Compound & Space group & Case & measured & Theory & Remark & m$_e$* [m_0] \\
\hline
CaMgSi$_2$P$_4$ & I$\bar{4}$ & - & - & LDA & - & 0.30 \\
Cu$_{3}$KCsRbP$_{2}$ & R3m, No. 160 & superlattice period 1 + 1 & - & r²SCAN & - & 0.48 \\
Na2InCrS4 & P2/m & - & - & r²SCAN & - & 1.10 \\
LiLuS2 & R-3m & -1.5% biaxial strain in the (0001) plane & - & HSE06 & - & 0.41 \\
Al$_7$As$_2$Sb$_5$ & R3m & - & - & PBEsol & - & 0.10 \\
21R-SiC & R3m & at 8 GPa & SiC (phase not stated) at ambient pressure: electron mass 0.6 m_e (mean value) & revTPSS & - & 0.48 \\
ScCa$_2$TaO$_6$ & P4/mmm & - & - & LDA & doubtful & 0.41 \\
Al$_6$S$_2$OSe$_6$ & Imm2 & - & - & r²SCAN & doubtful & 0.27 \\
CdMn$_2$(P$_2$O$_7$)$_2$ & P$\bar{1}$ & - & - & r2SCAN+U & - & 2.60 \\
SrAl$_2$Ga$_2$S$_7$ & P$\bar{1}$ & - & - & r²SCAN & doubtful & 0.47 \\
Ca$_2$Sn$_3$O$_8$ & C2/m & - & - & HSE06 with spin-orbit coupling where it matters, over all directions & - & 0.38 \\
Bi$_7$Ti$_4$TaO$_{21}$ & C2 & - & - & r²SCAN & - & 1.70 \\
Cs2KPtO2 & Pnnm & - & - & r2SCAN+rVV10 & - & 3.90 \\
BaMnP$_2$S$_8$ & P$\bar{3}$ & - & - & HSE06 & - & 1.35 \\
monoclinic ClGeLaO3 & #12 & - & - & r²SCAN & - & 0.79 \\
Li2SrPbO4 & I-42m & - & - & r²SCAN & - & 0.59 \\
Hg$_3$GeTe$_2$F$_6$ & C2/m & - & - & r2SCAN+rVV10 & - & 0.44 \\
LaCoS$_3$ & Pnma & - & - & r²SCAN & - & 1.30 \\
ZrSiC$_2$ & P3m1 & (0001) biaxial strain, ε = +1.5% & - & r²SCAN & - & 0.35 \\
Al$_3$Sb$_2$As & Cm & - & - & optPBE-vdW & - & 0.11 \\
Y$_2$OS$_2$ & P2$_1$/c & - & - & r²SCAN & - & 2.50 \\
NaLi$_2$Ac$_3$Sb$_3$H$_3$ & R3 & - & - & AK13 & - & 0.34 \\
Rb$_3$Li$_2$NpCl$_9$ & P$\bar{3}$m1 & - & - & r2SCAN+rVV10 & - & 7.50 \\
Sr2Ta2O7 & C2/m & - & - & r²SCAN & doubtful & 2.10 \\